At the r²SCAN level, Ga₆NZr₁₀ in No. 162 shows a permittivity at 633 nm (ε1) of 3.3 and a permittivity at 633 nm (ε2) of 19.

At the r²SCAN level, Mg₆Pd₂Pt in No. 164 shows a permittivity at 633 nm (ε1) of -11 and a permittivity at 633 nm (ε2) of 12.

At the r²SCAN level, GaLiRh₂ in No. 225 shows a permittivity at 633 nm (ε1) of -4.9 and a permittivity at 633 nm (ε2) of 7.4.

At the r²SCAN level, B₂GaHf₂Ru₅ in No. 127 shows a permittivity at 633 nm (ε1) of 10 and a permittivity at 633 nm (ε2) of 15.

According to r²SCAN, Au₃HfSc₂ in No. 65 has a permittivity at 633 nm (ε1) of -3.0 and a permittivity at 633 nm (ε2) of 7.4.

According to r²SCAN, EuINiO₆ in No. 149 has a permittivity at 633 nm (ε1) of 4.2 and a permittivity at 633 nm (ε2) of 0.24.

According to r²SCAN, Cu₂GaSc in No. 194 has a permittivity at 633 nm (ε1) of 5.2 and a permittivity at 633 nm (ε2) of 12.

At the r²SCAN level, HfIr₂SrZr in No. 119 shows a permittivity at 633 nm (ε1) of 5.0 and a permittivity at 633 nm (ε2) of 15.

At the r²SCAN level, Ba₂MgPt₄Zn₃ in No. 115 shows a permittivity at 633 nm (ε1) of -5.1 and a permittivity at 633 nm (ε2) of 15.

At the r²SCAN level, InNb₆W in No. 200 shows a permittivity at 633 nm (ε1) of -5.5 and a permittivity at 633 nm (ε2) of 28.

According to r²SCAN, AuPd₁₄Zr in No. 123 has a permittivity at 633 nm (ε1) of -12 and a permittivity at 633 nm (ε2) of 20.

At the r²SCAN level, Ca₅InMg₄ in No. 123 shows a permittivity at 633 nm (ε1) of -7.6 and a permittivity at 633 nm (ε2) of 10.

At the r²SCAN level, NSc₃Zn in No. 74 shows a permittivity at 633 nm (ε1) of 7.3 and a permittivity at 633 nm (ε2) of 15.

According to r²SCAN, Mg2TiPt9 in P4/mmm has a permittivity at 633 nm (ε1) of -0.12 and a permittivity at 633 nm (ε2) of 47.

At the r²SCAN level, CaNi2Sb in R-3m shows a permittivity at 633 nm (ε1) of 0.61 and a permittivity at 633 nm (ε2) of 10.

According to r²SCAN, AsGeRh₂ in No. 31 has a permittivity at 633 nm (ε1) of 12 and a permittivity at 633 nm (ε2) of 22.

According to r²SCAN, Ca₅Pd₄ in No. 12 has a permittivity at 633 nm (ε1) of -5.3 and a permittivity at 633 nm (ε2) of 9.2.

According to r²SCAN, CP₂Ti₄ in No. 55 has a permittivity at 633 nm (ε1) of 2.9 and a permittivity at 633 nm (ε2) of 13.

According to r²SCAN, Ca₃Pd₂Sb₃ in No. 63 has a permittivity at 633 nm (ε1) of 7.3 and a permittivity at 633 nm (ε2) of 14.

According to r²SCAN, IrMg₆Zn₅ in No. 10 has a permittivity at 633 nm (ε1) of -23 and a permittivity at 633 nm (ε2) of 22.

At the r²SCAN level, Ag₆La₅Sc in No. 71 shows a permittivity at 633 nm (ε1) of -3.9 and a permittivity at 633 nm (ε2) of 11.

According to r²SCAN, beta-LiPb in No. 221 has a permittivity at 633 nm (ε1) of -24 and a permittivity at 633 nm (ε2) of 2.0.

At the r²SCAN level, Nb₄TaZr in No. 12 shows a permittivity at 633 nm (ε1) of -5.0 and a permittivity at 633 nm (ε2) of 15.

According to r²SCAN, In₃PtRh₂Y₃ in No. 189 has a permittivity at 633 nm (ε1) of 1.6 and a permittivity at 633 nm (ε2) of 12.